Simulation summary

Q: What does Boltzmann equation in r2SCAN give for GeSiO4 (Cmmm, #65) (temperature: 300, grain: 20)?
A: The lattice thermal conductivity (κxx + κyy + κzz)/3 at 300 K (r2SCAN, BTE) is 52.41 W/m-K, the minimum over directions of the lattice thermal conductivity κl at 300 K from r2SCAN Boltzmann transport is 40.58 W/m-K, the highest-to-lowest directional ratio of lattice thermal conductivity κl at 300 K obtained by solving the BTE with r2SCAN force constants is 1.67, the average frequency-normalised phonon linewidth at 300 K (Boltzmann transport, r2SCAN) is 0.69 %, the fractional contribution of intermode tunnelling to κph at T = 300 K from the phonon Boltzmann equation in r2SCAN is 0.65 % and the isotropically averaged lattice contribution to the thermal conductivity for a crystallite size of 20 nm at 300 K (DFT, r2SCAN) is 15.0 W/m-K.

Q: What does Boltzmann equation in r2SCAN give for Cd3PbNa2O6 (P3112, #151) (temperature: 300)?
A: The lattice thermal conductivity (κxx + κyy + κzz)/3 at 300 K (r2SCAN, BTE) is 2.81 W/m-K, the minimum over directions of the lattice thermal conductivity κl at 300 K from r2SCAN Boltzmann transport is 2.10 W/m-K, the highest-to-lowest directional ratio of lattice thermal conductivity κl at 300 K obtained by solving the BTE with r2SCAN force constants is 1.51, the average frequency-normalised phonon broadening at 300 K at the r2SCAN level is 3.7 % and the wave-like tunneling fraction of the lattice thermal conductivity at 300 K calculated with r2SCAN is 19 %.